Q: What does r2SCAN meta-GGA give for LuCrB4 (Pbam)?
A: The Fermi-level density of states is 0.034 per eV per atom.

Task: estimate the DFT-LDA result for SnScMg₂ (P4/mmm, No. 123) (at 6 GPa) (remark: without LO-TO splitting).
Answer: highest optical phonon frequency at Γ 314 cm^-1

Task: estimate the r2SCAN meta-GGA result for Zn₃Cu₂O₅ (R3m, No. 160).
Answer: lowest optical-branch frequency at the BZ center (negative for an imaginary mode) 46.24 cm^-1

Task: estimate the r2SCAN meta-GGA result for MgYAgAu (I4/mmm).
Answer: formation energy per atom -0.52 eV/atom

Q: What does r2SCAN+rVV10 give for Al₂BiTe₄ (P4/nnc, No. 126)?
A: The splitting of the top two valence bands is 0.00 eV.

Q: What does DFT (PBEsol) give for sodium ozonide (Imm2, No. 44) (remark: without LO-TO splitting)?
A: The highest optical phonon frequency at Γ is 1079 cm^-1.

Q: What does r2SCAN shifted to the HSE06 gap give for Ti₂O₉P₂ (P-1, No. 2)?
A: The index of refraction at 589 nm for light polarized 17° from the c-axis is 1.74, the refractive index for 589 nm light polarised at an angle of 26° to the a-axis is 1.75 and the principal refractive index at 589 nm (32° from b) is 1.84.

Q: What does r2SCAN+rVV10 give for CuLaSe₂ (P3m1, No. 156)?
A: The lanthanum 5d occupation number per atom is 1.9, the lanthanum 4f occupation number per atom is 0.2, the band center ε_4f − E_VBM of occupied La states is -1.47 eV, the copper 3d occupation number per atom is 9.8, the band center ε_3d − E_VBM of occupied Cu states is -1.81 eV and the selenium 4p occupation number per atom is 4.7.

Q: What does r2SCAN+rVV10 give for InScTe₂ (R-3m, No. 166)?
A: The volume per atom is 30.1 Å3/atom.

Q: What does r2SCAN meta-GGA give for rock-salt cadmium selenide?
A: The mean Bader basin volume V_Bader of Cd is 17.8 Å3 and the mean Bader basin volume V_Bader of Se is 28.2 Å3.

Task: estimate the rVV10 result for CmPd3 (Pm-3m) (+3% uniaxial strain along [110], other dimensions held).
Answer: total magnetic moment per atom 0.00 μB per atom

Q: What does HSE06 hybrid DFT give for Bi₂SnHg (Pm-3m, No. 221)?
A: The electronic density of states near the Fermi level (within about 0.4 eV) is 0.481 states/eV per atom.

Q: What does r2SCAN+rVV10 give for ZrSiSe(001) (P4/nmm) on top of CaSnO₃(010) (Pnma)?
A: The minimum distance across the interface d_min is 2.87 Å and the interface dipole potential is -0.24 eV.

Task: estimate the r2SCAN+rVV10 result for LaCuOSe(102) (P4/nmm) on top of La₂SiO₅(10-1) (P2₁/c).
Answer: W_sep 0.97 J/m^2, minimum distance across the interface d_min 2.16 Å and interface dipole potential 0.17 eV

Q: What does r2SCAN meta-GGA give for CaHfNi2Sb2 (I-42d)?
A: The formation energy per atom is -0.77 eV/atom.

Task: estimate the r2SCAN+rVV10 result for ZrP₂S₇ (Fddd, No. 70) (calculated at 600 K).
Answer: κ_L along a in a single 100 nm grain 0.67 W/(m·K), intragrain lattice thermal conductivity along b for a grain size of 100 nm 0.90 W/(m·K) and phonon thermal conductivity in the c direction inside one 100 nm grain 1.1 W/(m·K)

Q: What does r2SCAN+rVV10 shifted to the HSE06 gap give for BaMg2Sb2 (P-3m1)?
A: The index of refraction at 589 nm for light polarized perpendicular to the c-axis is 3.84 and the n_c(589 nm) is 3.86.

Task: estimate the r2SCAN+rVV10 result for Ta₂GaC(0001) (P6₃/mmc) on top of Xe(100) (Fm-3m), lattice match 3.
Answer: minimum distance across the interface d_min 4.05 Å and interface dipole potential 0.483 eV

Q: What does r2SCAN+rVV10 give for PuTl₃S₃ (P2₁/m, No. 11)?
A: The mean Bader charge on thallium atoms is 0.52 e, the mean Bader charge on plutonium atoms is 1.80 e and the mean Bader charge on sulfur atoms is -1.12 e.

Q: What does r2SCAN with HSE06 band edges give for substitutional magnesium on the neodymium site in alpha-neodymium metaborate (remark: further charges may be stable)?
A: The ZPL energy for electron capture by the 0 charge state is 5.67 eV, the relaxation energy E_rel (electron capture, initial charge 0) is 1.32 eV, the average vibrational quantum for electron capture by a centre of charge 0 is 98 meV, the classical activation energy for non-radiative electron capture by a centre of charge 0 is 3.59 eV, the peak emission energy E_em for electron capture at charge 0 (if radiative) is 4.35 eV and the full width at half maximum of the emission band at 300 K for electron capture at charge 0 is 0.87 eV.

Task: estimate the r2SCAN meta-GGA result for Zn₆Ca₅Ba (Cmmm, No. 65).
Answer: G 19.3 GPa, E 48.3 GPa, negative ratio of transverse to axial strain 0.25, volumetric mass density 3.89 g/cm3, bulk modulus −V(∂P/∂V) 32.9 GPa and universal anisotropy index A^U 0.47

Task: estimate the r2SCAN, against HSE06's band edges result for substitutional aluminum on the titanium site in Ti₂ON₂ (P1, No. 1).
Answer: E_C − E_D 1.05 eV, min(E_T − E_V, E_C − E_T) for the deepest defect level 1.05 eV and dopant acceptor level above the VBM 1.05 eV

Q: What does r2SCAN meta-GGA give for Y2Ru2Si2B (C2/m)?
A: The first-neighbor distance r(Ru–B) is 1.94 Å, the first-neighbor distance r(Ru–Si) is 2.37 Å and the first-neighbor distance r(Y–B) is 2.69 Å.

Q: What does r2SCAN meta-GGA give for ruthenium monoboride (P-6m2, No. 187) (calculated at 600 K) (remark: metallic, and in good metals electrons carry most of the heat; by r2SCAN, their part is 110 W/(m K) at 300 K; the lattice part leaves out scattering by electrons, so may be too high)?
A: The phonon thermal conductivity (κ_ph) is 40 W/(m·K), the phonon thermal conductivity of the isotopically pure crystal is 51 W/(m·K), the lattice thermal conductivity of a polycrystal with 100 nm grains is 28 W/(m·K), the lattice thermal diffusivity (D_lat) is 10 mm²/s, the volumetric heat capacity at constant volume is 3.79 MJ/(m³ K) and the heat-capacity-weighted anharmonic phonon linewidth as a percentage of frequency is 0.78.

Task: estimate the r2SCAN meta-GGA result for Au₂AmS₄O₁₆ (C2/m, No. 12).
Answer: hole mass along an axis tilted 3° from [101] 2.0 m_0, hole effective mass along the b axis 4.2 m_0 and effective mass of holes in the [10−1] direction 41 m_0

Q: What does r2SCAN meta-GGA give for NiGeTe (P21/c)?
A: The mean Bader charge on nickel atoms is -0.13 e, the mean Bader charge on germanium atoms is 0.29 e and the mean Bader charge on tellurium atoms is -0.16 e.

Q: What does r2SCAN meta-GGA give for SrFr₂P₂O₇ (C2/c, No. 15)?
A: The electric field gradient V_zz at Fr is -16.5 ×10²¹ V/m², the asymmetry parameter of the electric field gradient at Fr is 0.90, the electric field gradient V_zz at Sr is 5.41 ×10²¹ V/m², the asymmetry parameter of the electric field gradient at Sr is 0.27, the modulus of the strontium nuclear quadrupole coupling e²Qq/h is 39.9 MHz and the highest NQR transition frequency for Sr is 6.61 MHz.

Q: What does r2SCAN+U give for chromium(II) orthosilicate (Fddd, No. 70) (calculated at 600 K)?
A: The phonon thermal conductivity (κ_ph) is 6.4 W/(m·K), the phonon thermal conductivity of the isotopically pure crystal is 6.4 W/(m·K), the lattice thermal conductivity of a polycrystal with 100 nm grains is 5.0 W/(m·K), the lattice thermal diffusivity (D_lat) is 1.9 mm²/s, the volumetric heat capacity at constant volume is 3.37 MJ/(m³ K) and the heat-capacity-weighted anharmonic phonon linewidth as a percentage of frequency is 3.2.

Task: estimate the r2SCAN meta-GGA result for AlPtLaSi₂ (I4mm, No. 107).
Answer: Fermi-level density of states 0.34 per eV per atom

Q: What does r2SCAN+D3(BJ) give for Ba2Cd2O2SeTe (P3m1)?
A: The lowest optical-branch frequency at the BZ center (negative for an imaginary mode) is 40.80 cm^-1, the average high-frequency dielectric constant is 5.228 and the long-wavelength index of refraction (isotropic average) is 2.286.

Task: estimate the r2SCAN+rVV10 result for Bi₂Sr (P2₁/m, No. 11).
Answer: interband imaginary permittivity ε″ at 3 eV 10 and interband imaginary permittivity ε″ at 5 eV 5.4

Task: estimate the PET-OMat-S (machine-learned potential) result for SnCdS₂ (R-3m, No. 166) (in the unit cell of PbSnS₂).
Answer: lowest optical-branch frequency at the BZ center (negative for an imaginary mode) -104.1 cm^-1